According to r²SCAN+rVV10 shifted to the HSE06 gap, triclinic RbBiCuBr6 (space group P1) has a principal refractive index at 589 nm (axis inclined 48° to c) of 1.81, a refractive index at 589 nm for light polarized at 28° to a of 2.14 and a principal refractive index at 589 nm (axis inclined 42° to c) of 2.22.

At the r²SCAN level, tetragonal PaGeS4 (space group I41/amd) shows a mean atomic volume of 24.6 Å³/atom.

According to r²SCAN, rhombohedral Sc4Pd2AgAu (space group R-3m) has a dip position in the reflection spectrum of 490 nm and a reflectivity at the bottom of the spectral dip of 20 %.

According to r²SCAN, hexagonal Cs3Ba4(CO3)3F5 (space group P63mc) (remark: has imaginary modes) has a static dielectric constant κ of 10.5.

According to HSE, monoclinic MgHg3RhNi (space group C2/m) (pressurized to 4 GPa) has a near-Fermi-level density of states (DOS, window half-width ≈ 0.2 eV) of 0.334 states/eV per atom.

According to r²SCAN shifted to the HSE06 gap, hexagonal Cs2I3O8(IO3) (space group P63) has an ordinary index no at 589 nm (E ⊥ c) of 2.04 and a RI at 589 nm (along c) of 1.94.

According to r²SCAN+rVV10, monoclinic InZrSe2 (space group C2/m) has a product of resistivity and electron mean free path along the least favourable axis of 74.7 ×10⁻¹⁶ Ω m².

According to LDA, tetragonal Nb2Ir2In(100) surface (space group P4/mbm) (t_film = 11.5 Å) has a near-Fermi-level density of states (DOS, window half-width ≈ 0.2 eV) of 0.832 states/eV per atom.

At the r²SCAN level, monoclinic AgTeI (space group C2/m) shows a hole conductivity effective mass (directional harmonic mean) of 1.883 m_e.

According to r²SCAN, monoclinic BaNi2S4 (space group P21/m) (remark: without LO-TO splitting) has a highest optical phonon frequency at Γ of 437 cm-1.

At the r²SCAN level, tetragonal Ti2CoPt9 (space group P4/mmm) shows a ⟨V_Bader⟩(Ti) of 8.7 Å³, a ⟨V_Bader⟩(Co) of 10.1 Å³ and a ⟨V_Bader⟩(Pt) of 16.8 Å³.

At the r²SCAN with hybrid band edges level, the Si0.3Hf0.7O2/Si(001) insulator-semiconductor interface (remark: a learned potential made the glass; this method failed its lab check) shows a ΔEv (barrier for holes) of 4.00 eV and an IPE threshold of 2.99 eV.